DFT results

HSE06 gives NbRbO2 [P63/mmc, hexagonal] a high-frequency dielectric constant of 8.10, a lowest optical phonon frequency ω_opt(Γ) of 66 1/cm and a highest zone-centre vibrational frequency including the LO shift of 669 1/cm.
r2SCAN gives MgKBO3 [P213, cubic] a high-frequency dielectric constant of 2.37, a lowest optical phonon frequency ω_opt(Γ) of 102 1/cm, a highest zone-centre vibrational frequency including the LO shift of 1393 1/cm and a mean polar phonon frequency of 195 1/cm.